Task: estimate the r²SCAN result for pyrochlore Bi2Sn2O7 (Fd-3m).
Answer: G 80 GPa and E 208 GPa

Task: estimate the r²SCAN result for YPdPb (P-62m, No. 189).
Answer: G 40.3 GPa, E 105 GPa, Poisson ratio 0.31, theoretical density 9.84 g/cm³, hydrostatic bulk modulus 91.2 GPa and universal elastic anisotropy (AU) 0.54

Task: estimate the r2SCAN+U+rVV10 result for Mn3TiO8 (R-3m, No. 166).
Answer: G 54.3 GPa, E 133 GPa, Poisson ratio 0.22, theoretical density 4.42 g/cm³, hydrostatic bulk modulus 44.9 GPa and universal elastic anisotropy (AU) 12

Q: What does r2SCAN+U give for MnIn2HfO6 (R3, No. 146)?
A: The G is 62.1 GPa, the E is 166 GPa, the Poisson ratio is 0.34, the theoretical density is 7.43 g/cm³, the hydrostatic bulk modulus is 167 GPa and the universal elastic anisotropy (AU) is 0.26.

Task: estimate the r2SCAN+rVV10 result for KGdTe4 (P4/nbm, No. 125).
Answer: G 19.9 GPa, E 49.1 GPa, Poisson ratio 0.23, theoretical density 5.79 g/cm³, hydrostatic bulk modulus 28.0 GPa and universal elastic anisotropy (AU) 1.5

Task: estimate the r²SCAN result for Fe6Co (I4/mmm, No. 139).
Answer: G 77.6 GPa, E 204 GPa, Poisson ratio 0.31, theoretical density 8.06 g/cm³ and universal elastic anisotropy (AU) 1.1

Task: estimate the r2SCAN+rVV10 result for LaYIn2Se4 (P2/m, No. 10).
Answer: G 22.2 GPa, E 56.3 GPa, Poisson ratio 0.27, theoretical density 5.42 g/cm³, hydrostatic bulk modulus 40.3 GPa and universal elastic anisotropy (AU) 0.78

Q: What does r²SCAN give for Ru3O8 (P21/c)?
A: The G is 100 GPa and the E is 242 GPa.

Task: estimate the r2SCAN+rVV10 result for Y2NpO6 (Immm, No. 71).
Answer: G 81 GPa and E 213 GPa

Task: estimate the r²SCAN result for YAgF4 (I4_1/amd, No. 141).
Answer: G 28.6 GPa, E 77.7 GPa, Poisson ratio 0.36, theoretical density 5.35 g/cm³, hydrostatic bulk modulus 92.0 GPa and universal elastic anisotropy (AU) 0.24

Task: estimate the r²SCAN result for BaZnAs2O7 (P2_1/c, No. 14).
Answer: G 30 GPa and E 77 GPa

Q: What does r2SCAN+U give for CuBe3AlO5 (P6_3mc, No. 186)?
A: The G is 121 GPa and the E is 304 GPa.

Q: What does r2SCAN+rVV10 give for Y2Zn5Si (Cmcm, No. 63)?
A: The G is 61 GPa and the E is 151 GPa.

Task: estimate the r2SCAN+rVV10 result for EuOs4Sb12 (Im-3, No. 204).
Answer: G 56.3 GPa, E 144 GPa, Poisson ratio 0.28, theoretical density 9.69 g/cm³, hydrostatic bulk modulus 111 GPa and universal elastic anisotropy (AU) 0.44

Task: estimate the r²SCAN result for Sr4ZnIn3 (P4/mmm, No. 123).
Answer: G 19.3 GPa, E 47.7 GPa, Poisson ratio 0.23, theoretical density 4.85 g/cm³, hydrostatic bulk modulus 29.9 GPa and universal elastic anisotropy (AU) 1.4

Task: estimate the r²SCAN result for Nb12RhPt3 (Pmmm, No. 47).
Answer: G 88.9 GPa, E 234 GPa, Poisson ratio 0.32, theoretical density 10.9 g/cm³, hydrostatic bulk modulus 215 GPa and universal elastic anisotropy (AU) 0.55